Calculations on Mo4ZrHfO16 (C2) with PBEsol yield a unit cell volume of 562.7 Å³ and a number of formula units Z of 2.
With LDA, we obtain for MgCu2SnTe4 (I-42m) a unit cell volume (Z = 2) of 457.4 Å³.
Calculations on CuBi (P63/mmc) with r2SCAN yield a unit cell volume (4 atoms) of 85.09 Å³.
With r2SCAN, we obtain for CaB2SiO6 (R-3) a unit cell volume (hexagonal axes) of 282.6 Å³ and a number of atoms in the cell of 30.
With HISS+SOC, we obtain for Zr2TiHfO2 (Pm) a unit cell volume of 88.14 Å³ and a number of formula units Z of 1.
With PBEsol, we obtain for hexagonal La2O2S (P-3m1) a cell volume V (5 atoms) of 96.26 Å³.
With SevenNet-l3i5 (machine-learned potential), we obtain for Mn4WCr3Mo4Si4 (P-43m) a volume of the unit cell of 202.9 Å³ and a number of atoms in the cell of 16.
Calculations on SnAuCu5Ge (Pmm2) with r2SCAN yield a conventional cell volume (8 atoms) of 113.0 Å³.
With PET-OMat-S (machine-learned potential), we obtain for Zn2AcPAs3N (Cm) a cell volume (16 atoms) of 345.7 Å³ and a volume per atom of 21.61 Å³.
Calculations on Hf2O (P-3m1) with SevenNet-0 (machine-learned potential) yield a conventional cell volume (3 atoms) of 45.00 Å³ and a volume per atom of 15.00 Å³.
Calculations on MoWCoNi2Si4 (P1) with PBEsol yield a conventional cell volume (Z = 1) of 124.0 Å³.
With PET-MAD-S 1.6+D3(BJ) (machine-learned potential), we obtain for Sr2H2ClBr (P4mm) a unit cell volume (Z = 1) of 122.5 Å³.
With PET-MAD-S 1.6 (machine-learned potential), we obtain for HgCu2SiSeTe3 (P1) a unit cell volume (8 atoms) of 214.0 Å³.
Calculations on Na5KH4F2 (Cm) with r2SCAN yield a volume of the unit cell of 346.5 Å³ and a number of formula units Z of 2.
With HSE06, we obtain for orthorhombic perovskite barium cerium oxide (Pnma) a volume of the unit cell (Z = 4) of 338.2 Å³.
Calculations on Lu10Na9CsO20 (I-4) with HSE06 yield a cell volume V of 1076 Å³, a number of atoms in the cell of 80 and a volume per atom of 13.45 Å³.